When InPS4 (space group I-4, no. 82) is calculated with a calculation of effective masses (r²SCAN on HSE06's structure, without spin-orbit coupling), the distance from the electrons' edge to the other spin's is 0.00 eV, the electrons' distance to the next band at their edge is 0.67 eV, the holes' least distance to the next band, among the states near their edge is 0.39 eV, the hole mass in the lightest direction is 0.87 mₑ, the hole mass in the heaviest direction is 1.29 mₑ and the distance from the holes' edge to the other spin's is 0.00 eV.